Simulation summary

We ran DFT-r2SCAN on Os2YbP2 (I4/mmm, #139) and found that its 5d orbital population per Yb atom (occupied states) is 2.0, its 4f orbital population per Yb atom (occupied states) is 13.7, its occupied Yb 4f band centre relative to EF is -0.46 eV, its 5d orbital population per Os atom (occupied states) is 7.1, its occupied Os 5d band centre relative to EF is -3.48 eV and its 3p orbital population per P atom (occupied states) is 3.3.
We ran DFT-r2SCAN on In2Sc5 (R-3m, #166) and found that its 3d orbital population per Sc atom (occupied states) is 1.8, its occupied Sc 3d band centre relative to EF is -1.02 eV, its 5s orbital population per In atom (occupied states) is 1.3, its occupied In 5s band centre relative to EF is -5.77 eV, its 5p orbital population per In atom (occupied states) is 2.8 and its occupied In 5p band centre relative to EF is -1.98 eV.
When ZnPd4Y5 (P4/mmm, #123) is calculated with DFT-r2SCAN, the 4d orbital population per Y atom (occupied states) is 2.1, the occupied Y 4d band centre relative to EF is -2.27 eV, the 4d orbital population per Pd atom (occupied states) is 9.3, the occupied Pd 4d band centre relative to EF is -3.39 eV, the 3d orbital population per Zn atom (occupied states) is 9.9 and the occupied Zn 3d band centre relative to EF is -7.31 eV.
When FeNiBaF7 (Cc, #9) is calculated with r2SCAN+U, the 2p orbital population per F atom (occupied states) is 5.7 and the DOS-weighted average of E − E_VBM over occupied F 2p states is -3.08 eV.
We ran DFT-r2SCAN on Cu3MgY2Ge4 (P-4m2, #115) and found that its 4p orbital population per Ge atom (occupied states) is 3.4 and its occupied Ge 4p band centre relative to EF is -3.24 eV.
When C4H12N2S2Zn (C2/c) is calculated with r2SCAN+rVV10, the 2p orbital population per C atom (occupied states) is 2.9, the DOS-weighted average of E − E_VBM over occupied C 2p states is -5.53 eV, the 3p orbital population per S atom (occupied states) is 4.6 and the DOS-weighted average of E − E_VBM over occupied S 3p states is -1.54 eV.
We ran r2SCAN+rVV10 on C15H13FO2 (P-1) and found that its 2p orbital population per C atom (occupied states) is 2.8, its DOS-weighted average of E − E_VBM over occupied C 2p states is -4.53 eV, its 1s orbital population per H atom (occupied states) is 0.7, its DOS-weighted average of E − E_VBM over occupied H 1s states is -5.49 eV, its 2p orbital population per O atom (occupied states) is 4.7 and its DOS-weighted average of E − E_VBM over occupied O 2p states is -3.44 eV.
When Ga-I is calculated with DFT-r2SCAN, the 4s orbital population per Ga atom (occupied states) is 1.0, the occupied Ga 4s band centre relative to EF is -6.32 eV, the 4p orbital population per Ga atom (occupied states) is 1.9 and the occupied Ga 4p band centre relative to EF is -3.86 eV.
When Nb3NaO8 (Pmmn, #59) is calculated with DFT-r2SCAN, the 4d orbital population per Nb atom (occupied states) is 2.5, the DOS-weighted average of E − E_VBM over occupied Nb 4d states is -3.26 eV, the 2p orbital population per O atom (occupied states) is 4.8 and the DOS-weighted average of E − E_VBM over occupied O 2p states is -2.04 eV.
We ran r2SCAN+rVV10 on Rb3ScBi2 (Ibam) and found that its 4p orbital population per Rb atom (occupied states) is 6.0, its DOS-weighted average of E − E_VBM over occupied Rb 4p states is -12.33 eV, its 3d orbital population per Sc atom (occupied states) is 1.6, its DOS-weighted average of E − E_VBM over occupied Sc 3d states is -1.05 eV, its 6s orbital population per Bi atom (occupied states) is 1.8 and its DOS-weighted average of E − E_VBM over occupied Bi 6s states is -9.71 eV.
We ran DFT-r2SCAN on AgRhSc2 (Fm-3m, #225) and found that its 3d orbital population per Sc atom (occupied states) is 1.8, its occupied Sc 3d band centre relative to EF is -2.15 eV, its 4d orbital population per Rh atom (occupied states) is 8.5, its occupied Rh 4d band centre relative to EF is -2.61 eV, its 4d orbital population per Ag atom (occupied states) is 9.7 and its occupied Ag 4d band centre relative to EF is -5.71 eV.
When WTlKF6 (P-31c, #163) is calculated with r2SCAN+U, the 3p orbital population per K atom (occupied states) is 6.0, the DOS-weighted average of E − E_VBM over occupied K 3p states is -12.91 eV, the 6s orbital population per Tl atom (occupied states) is 1.9, the DOS-weighted average of E − E_VBM over occupied Tl 6s states is -3.71 eV, the 6p orbital population per Tl atom (occupied states) is 0.3 and the DOS-weighted average of E − E_VBM over occupied Tl 6p states is -5.37 eV.
When YAg2Ga (P63/mmc) is calculated with DFT-r2SCAN, the 4d orbital population per Y atom (occupied states) is 2.1, the occupied Y 4d band centre relative to EF is -2.38 eV, the 4d orbital population per Ag atom (occupied states) is 9.7, the occupied Ag 4d band centre relative to EF is -5.41 eV, the 4s orbital population per Ga atom (occupied states) is 1.3 and the occupied Ga 4s band centre relative to EF is -6.58 eV.
When PbTeO3 (C2/c, #15) is calculated with DFT-r2SCAN, the 5p orbital population per Te atom (occupied states) is 2.0, the DOS-weighted average of E − E_VBM over occupied Te 5p states is -3.93 eV, the 2p orbital population per O atom (occupied states) is 5.0 and the DOS-weighted average of E − E_VBM over occupied O 2p states is -2.37 eV.
When InLiTeSe (Cc, #9) is calculated with r2SCAN+rVV10, the 5s orbital population per In atom (occupied states) is 1.1, the DOS-weighted average of E − E_VBM over occupied In 5s states is -5.63 eV, the 5p orbital population per In atom (occupied states) is 1.6, the 5s orbital population per Te atom (occupied states) is 1.7, the DOS-weighted average of E − E_VBM over occupied Te 5s states is -10.27 eV and the 5p orbital population per Te atom (occupied states) is 4.6.
We ran DFT-r2SCAN on UHO (F-43m, #216) and found that its 1s orbital population per H atom (occupied states) is 1.1 and its occupied H 1s band centre relative to EF is -5.11 eV.
We ran r2SCAN+rVV10 on ULa2Cs2S6 (C2/m, #12) and found that its 5f orbital population per U atom (occupied states) is 2.9, its DOS-weighted average of E − E_VBM over occupied U 5f states is -0.73 eV, its 3p orbital population per S atom (occupied states) is 4.8 and its DOS-weighted average of E − E_VBM over occupied S 3p states is -2.49 eV.
When TlHgRbTe (F-43m, #216) is calculated with r2SCAN+rVV10, the 6p orbital population per Tl atom (occupied states) is 1.4, the 5s orbital population per Te atom (occupied states) is 1.8, the DOS-weighted average of E − E_VBM over occupied Te 5s states is -9.67 eV, the 5p orbital population per Te atom (occupied states) is 4.8 and the DOS-weighted average of E − E_VBM over occupied Te 5p states is -1.04 eV.
When In4Pd2Y5 (Pbam, #55) is calculated with DFT-r2SCAN, the 5p orbital population per In atom (occupied states) is 2.3 and the occupied In 5p band centre relative to EF is -2.11 eV.
When MnF2 (Pa-3, #205) is calculated with r2SCAN+U, the 3d orbital population per Mn atom (occupied states) is 5.1, the DOS-weighted average of E − E_VBM over occupied Mn 3d states is -1.96 eV, the 2p orbital population per F atom (occupied states) is 5.8 and the DOS-weighted average of E − E_VBM over occupied F 2p states is -4.60 eV.
When Ga8IrSc2 (P4/mmm, #123) is calculated with DFT-r2SCAN, the 4p orbital population per Ga atom (occupied states) is 2.1 and the occupied Ga 4p band centre relative to EF is -4.01 eV.
When ZrEuS3 (Pnma, #62) is calculated with DFT-r2SCAN, the 5d orbital population per Eu atom (occupied states) is 1.4, the 4f orbital population per Eu atom (occupied states) is 6.9, the occupied Eu 4f band centre relative to EF is -0.19 eV, the 4d orbital population per Zr atom (occupied states) is 2.6, the 3p orbital population per S atom (occupied states) is 4.6 and the occupied S 3p band centre relative to EF is -3.63 eV.
When UAc2Ba3As6 (C2/m, #12) is calculated with r2SCAN+rVV10, the 5p orbital population per Ba atom (occupied states) is 6.0, the DOS-weighted average of E − E_VBM over occupied Ba 5p states is -12.80 eV, the 6d orbital population per Ac atom (occupied states) is 1.9, the 5f orbital population per Ac atom (occupied states) is 0.4, the DOS-weighted average of E − E_VBM over occupied Ac 5f states is -2.22 eV and the 6d orbital population per U atom (occupied states) is 2.9.
We ran DFT-r2SCAN on ordered Ba0.5Sr0.5Si (Amm2, #38) and found that its 5p orbital population per Ba atom (occupied states) is 6.0, its occupied Ba 5p band centre relative to EF is -13.96 eV, its 3p orbital population per Si atom (occupied states) is 3.6 and its occupied Si 3p band centre relative to EF is -2.42 eV.